Calculated properties

When cubic BiRb$_3$ (Fm$\bar{3}$m) is calculated with DFT-LDA, the unit-cell volume (16 atoms) is 656.7 Å³.

When B$_3$Cr$_2$La$_2$ (P6/mmm) is calculated with r2SCAN meta-GGA, the unit-cell volume (Z = 2) is 237.0 Å³.

When SrTaNiAs2 (F222) is calculated with SCAN+rVV10, the unit-cell volume (20 atoms) is 404.8 Å³.

When NbOF (R-3) is calculated with r2SCAN meta-GGA, the unit-cell volume (hexagonal axes, 54 atoms) is 760.3 Å³.

When diamond cubic Si (Fd-3m) is calculated with DFT (PBEsol), the unit-cell volume (8 atoms) is 160.6 Å³.

When Nb$_3$Si$_2$Ti (Fmm2) is calculated with r2SCAN meta-GGA, the unit-cell volume is 385.1 Å³, the number of atoms in the cell is 24 and the volume per atom is 16.04 Å³.

We ran DFT (PBE) on Al2O3 (Fdd2) and found that its unit-cell volume (40 atoms) is 344.3 Å³ and its volume per atom is 8.607 Å³.

When SrRuPt (Imma) is calculated with DFT (PBE), the unit-cell volume is 239.3 Å³, the number of formula units Z is 4 and the volume per atom is 19.95 Å³.